Computed values

Q: What does r²SCAN give for La9In2Al in P4/mmm, tetragonal (remark: metallic, and in good metals electrons carry most of the heat)?
A: The B/G is 1.69, the speed of longitudinal sound waves is 3.17 km s⁻¹, the transverse elastic wave velocity v_t is 1.82 km s⁻¹, the average speed of sound is 2.02 km s⁻¹, the T_Debye is 189 K and the minimum lattice contribution to the thermal conductivity is 0.37 W/m-K.

Q: What does r²SCAN give for V3Cr3Si2 in R32, rhombohedral (remark: metallic, and in good metals electrons carry most of the heat)?
A: The B/G is 1.58, the speed of longitudinal sound waves is 8.33 km s⁻¹, the transverse elastic wave velocity v_t is 4.88 km s⁻¹, the average speed of sound is 5.41 km s⁻¹, the T_Debye is 705 K and the minimum lattice contribution to the thermal conductivity is 1.9 W/m-K.